Computed values

Cu2HgS2Se2Si in Fmm2, orthorhombic, (110) surface plane, t_film = 11.1 Å
functional: HSE
E_vac − E_VBM: 6.12 eV